## Al2BaSi2 (I4/mmm, No. 139), wavelength: 532, thickness: 10
PBEsol results
lowest plasma energy ħω_p over all polarisations: 4.23 eV
532 nm reflectivity: 56 %
localized surface plasmon resonance quality factor −ε_1/ε_2 at 532 nm: 0.00
CIELAB L*: 79
CIELAB a*: -1
CIE b*: -3

## ordered SrBiI0.5Br0.5 (P4/nmm, No. 129)
r2SCAN results
lowest plasma energy ħω_p over all polarisations: 0.31 eV
integrated solar absorptance A_sol of an optically flat surface: 40 %
localized surface plasmon resonance quality factor −ε_1/ε_2 at 633 nm: 1.05
633 nm reflectivity: 69 %
luminous transmittance in daylight (10 nm film): 86 %

## KGeTe (Cmcm, No. 63), wavelength: 633, thickness: 10
PBEsol results
lowest plasma energy ħω_p over all polarisations: 0.83 eV
633 nm reflectivity: 23 %
localized surface plasmon resonance quality factor −ε_1/ε_2 at 633 nm: 0.00
CIELAB L*: 57
CIELAB a*: -5
CIE b*: 8

## Ni2Zr3Sc (Fmm2, No. 42), wavelength: 633, thickness: 10
PBEsol results
lowest plasma energy ħω_p over all polarisations: 2.31 eV
principal plasma energy ratio ħω_p,mid/ħω_p,max: 0.91
633 nm reflectivity: 65 %
localized surface plasmon resonance quality factor −ε_1/ε_2 at 633 nm: 0.44
CIELAB L*: 82
CIELAB a*: 1

## K5As4 (C2/m, No. 12)
r2SCAN results
lowest plasma energy ħω_p over all polarisations: 0.33 eV
integrated solar absorptance A_sol of an optically flat surface: 78 %
localized surface plasmon resonance quality factor −ε_1/ε_2 at 633 nm: 0.00
633 nm reflectivity: 20 %
luminous transmittance in daylight (10 nm film): 65 %
ΔR between polarizations at 633 nm: 18 points

## InCd2Li2 (R3m, No. 160), wavelength: 300, thickness: 10
PBEsol results
lowest plasma energy ħω_p over all polarisations: 5.11 eV
principal plasma energy ratio ħω_p,mid/ħω_p,max: 1
300 nm reflectivity: 76 %
localized surface plasmon resonance quality factor −ε_1/ε_2 at 300 nm: 2.14
CIELAB L*: 86
CIELAB a*: 3

## Mo3KSe3 (P6_3/m, No. 176), wavelength: 633, thickness: 10
r2SCAN+rVV10 results
lowest plasma energy ħω_p over all polarisations: 0.04 eV
spectral width of the transparent region above the lowest plasmon frequency: 1.10 eV
633 nm reflectivity: 35 %
localized surface plasmon resonance quality factor −ε_1/ε_2 at 633 nm: 0.00
CIELAB L*: 69
CIELAB a*: -2

## CuKTe2 (P4/nmm, No. 129), wavelength: 520, thickness: 10
r2SCAN results
lowest plasma energy ħω_p over all polarisations: 0.18 eV
spectral width of the transparent region above the lowest plasmon frequency: 0.48 eV
520 nm reflectivity: 41 %
localized surface plasmon resonance quality factor −ε_1/ε_2 at 520 nm: 0.00
CIELAB L*: 76
CIELAB a*: 11

## Nb2BaO5 (Cmmm, No. 65)
r2SCAN results
lowest plasma energy ħω_p over all polarisations: 2.30 eV
integrated solar absorptance A_sol of an optically flat surface: 50 %

## BeReZr (Pnma, No. 62), wavelength: 450, thickness: 10
PBEsol results
lowest plasma energy ħω_p over all polarisations: 2.32 eV
450 nm reflectivity: 58 %
localized surface plasmon resonance quality factor −ε_1/ε_2 at 450 nm: 0.18
CIELAB L*: 82
CIELAB a*: -1
CIE b*: 3

## Ni2Ca3 (I4/mmm, No. 139), wavelength: 633, thickness: 10
r2SCAN results
lowest plasma energy ħω_p over all polarisations: 3.12 eV
principal plasma energy ratio ħω_p,mid/ħω_p,max: 0.89
633 nm reflectivity: 53 %
localized surface plasmon resonance quality factor −ε_1/ε_2 at 633 nm: 0.46
CIELAB L*: 73
CIELAB a*: 6

## Zr2CsTe6 (Immm, No. 71), wavelength: 633, thickness: 10
r2SCAN results
lowest plasma energy ħω_p over all polarisations: 0.42 eV
633 nm reflectivity: 33 %
localized surface plasmon resonance quality factor −ε_1/ε_2 at 633 nm: 0.00
CIELAB L*: 64
CIELAB a*: 2
CIE b*: -2

## Ga2In2Ba (I4/mmm, No. 139), wavelength: 633, thickness: 10
r2SCAN results
lowest plasma energy ħω_p over all polarisations: 2.81 eV
633 nm reflectivity: 58 %
localized surface plasmon resonance quality factor −ε_1/ε_2 at 633 nm: 0.00
CIELAB L*: 82
CIELAB a*: -1
CIE b*: -5

## Sr2K7P (P-3m1, No. 164)
r2SCAN results
lowest plasma energy ħω_p over all polarisations: 1.20 eV
integrated solar absorptance A_sol of an optically flat surface: 32 %
localized surface plasmon resonance quality factor −ε_1/ε_2 at 633 nm: 3.71
633 nm reflectivity: 77 %
luminous transmittance in daylight (10 nm film): 90 %
ΔR between polarizations at 633 nm: 14 points

## PtCaP (I4_1md, No. 109), wavelength: 800, thickness: 10
PBEsol results
lowest plasma energy ħω_p over all polarisations: 3.72 eV
principal plasma energy ratio ħω_p,mid/ħω_p,max: 1
800 nm reflectivity: 47 %
localized surface plasmon resonance quality factor −ε_1/ε_2 at 800 nm: 0.00
CIELAB L*: 74
CIELAB a*: 0.00

## BiBaRa (I4/mmm, No. 139), wavelength: 633, thickness: 10
r2SCAN+rVV10 results
lowest plasma energy ħω_p over all polarisations: 0.77 eV
principal plasma energy ratio ħω_p,mid/ħω_p,max: 1
633 nm reflectivity: 38 %
localized surface plasmon resonance quality factor −ε_1/ε_2 at 633 nm: 0.00
CIELAB L*: 70
CIELAB a*: -2

## Cu3CsS3 (P-62m, No. 189)
r2SCAN+rVV10 results
lowest plasma energy ħω_p over all polarisations: 0.08 eV
integrated solar absorptance A_sol of an optically flat surface: 54 %
localized surface plasmon resonance quality factor −ε_1/ε_2 at 633 nm: 0.00
633 nm reflectivity: 52 %

## Pt2Li5P2 (R-3m, No. 166), wavelength: 633, thickness: 10
r2SCAN results
lowest plasma energy ħω_p over all polarisations: 0.76 eV
633 nm reflectivity: 52 %
localized surface plasmon resonance quality factor −ε_1/ε_2 at 633 nm: 0.22
CIELAB L*: 77
CIELAB a*: -5
CIE b*: 16

## In37Cd2Rh5 (P422, No. 89), wavelength: 633, thickness: 10
r2SCAN results
lowest plasma energy ħω_p over all polarisations: 1.94 eV
principal plasma energy ratio ħω_p,mid/ħω_p,max: 1
633 nm reflectivity: 72 %
localized surface plasmon resonance quality factor −ε_1/ε_2 at 633 nm: 0.73
CIELAB L*: 87
CIELAB a*: 1

## NbBiS2 (P6_3/mmc, No. 194), wavelength: 633, thickness: 10
PBEsol results
lowest plasma energy ħω_p over all polarisations: 1.83 eV
principal plasma energy ratio ħω_p,mid/ħω_p,max: 1
633 nm reflectivity: 46 %
localized surface plasmon resonance quality factor −ε_1/ε_2 at 633 nm: 0.00
CIELAB L*: 72
CIELAB a*: 5

## layered TiLiO2 (R-3m, No. 166), wavelength: 633, thickness: 10
PBEsol results
lowest plasma energy ħω_p over all polarisations: 1.27 eV
spectral width of the transparent region above the lowest plasmon frequency: 1.56 eV
633 nm reflectivity: 56 %
localized surface plasmon resonance quality factor −ε_1/ε_2 at 633 nm: 0.00
CIELAB L*: 63
CIELAB a*: 23

## TaHgS2 (P6_3/mmc, No. 194)
r2SCAN results
lowest plasma energy ħω_p over all polarisations: 1.41 eV
integrated solar absorptance A_sol of an optically flat surface: 63 %
luminous transmittance in daylight (200 nm film): 1 %

## Ta3AgS6 (P-62m, No. 189)
r2SCAN results
lowest plasma energy ħω_p over all polarisations: 1.22 eV
integrated solar absorptance A_sol of an optically flat surface: 71 %
localized surface plasmon resonance quality factor −ε_1/ε_2 at 633 nm: 0.00
633 nm reflectivity: 24 %
luminous transmittance in daylight (10 nm film): 66 %

## SrCuGe (P-6m2)
r2SCAN results
lowest plasma energy ħω_p over all polarisations: 2.16 eV
integrated solar absorptance A_sol of an optically flat surface: 43 %
localized surface plasmon resonance quality factor −ε_1/ε_2 at 555 nm: 0.50
555 nm reflectivity: 67 %
ΔR between polarizations at 555 nm: 39 points

## ScGa2Al3 (P4/mmm), wavelength: 633, thickness: 10
PBEsol results
lowest plasma energy ħω_p over all polarisations: 4.61 eV
principal plasma energy ratio ħω_p,mid/ħω_p,max: 1
633 nm reflectivity: 73 %
localized surface plasmon resonance quality factor −ε_1/ε_2 at 633 nm: 0.52
CIELAB L*: 89
CIELAB a*: 0.00

## Pd2SrSi2 (I4/mmm, No. 139), wavelength: 633, thickness: 10
PBE results
lowest plasma energy ħω_p over all polarisations: 5.08 eV
633 nm reflectivity: 62 %
localized surface plasmon resonance quality factor −ε_1/ε_2 at 633 nm: 0.85
CIELAB L*: 77
CIELAB a*: 2
CIE b*: 21

## ThSbN (I4/mmm, No. 139), wavelength: 1064, thickness: 10
r2SCAN results
lowest plasma energy ħω_p over all polarisations: 1.13 eV
1064 nm reflectivity: 64 %
localized surface plasmon resonance quality factor −ε_1/ε_2 at 1064 nm: 1.39
CIELAB L*: 70
CIELAB a*: 19
CIE b*: 6

## Cu2KS2 (P-3m1, No. 164)
r2SCAN results
lowest plasma energy ħω_p over all polarisations: 1.13 eV
integrated solar absorptance A_sol of an optically flat surface: 64 %
principal plasma energy ratio ħω_p,mid/ħω_p,max: 1

## HfSc2Se4 (Cmmm, No. 65), wavelength: 633, thickness: 200
PBEsol results
lowest plasma energy ħω_p over all polarisations: 3.76 eV
principal plasma energy ratio ħω_p,mid/ħω_p,max: 0.84
633 nm reflectivity: 26 %
localized surface plasmon resonance quality factor −ε_1/ε_2 at 633 nm: 0.00
CIELAB L*: 62
CIELAB a*: -4

## L12 TiCo3 (Pm-3m), wavelength: 633, thickness: 10
r2SCAN results
lowest plasma energy ħω_p over all polarisations: 4.65 eV
633 nm reflectivity: 62 %
localized surface plasmon resonance quality factor −ε_1/ε_2 at 633 nm: 0.00
CIELAB L*: 85
CIELAB a*: -3
CIE b*: 3

## IrLi2F (P6_3/mmc, No. 194)
r2SCAN results
lowest plasma energy ħω_p over all polarisations: 0.13 eV
integrated solar absorptance A_sol of an optically flat surface: 50 %
localized surface plasmon resonance quality factor −ε_1/ε_2 at 633 nm: 0.00
633 nm reflectivity: 35 %
ΔR between polarizations at 633 nm: 24 points

## NiLi2Ge3 (P6_3/mmc, No. 194), wavelength: 155, thickness: 10
r2SCAN results
lowest plasma energy ħω_p over all polarisations: 3.84 eV
principal plasma energy ratio ħω_p,mid/ħω_p,max: 1
155 nm reflectivity: 54 %
localized surface plasmon resonance quality factor −ε_1/ε_2 at 155 nm: 0.94
CIELAB L*: 84
CIELAB a*: 0.00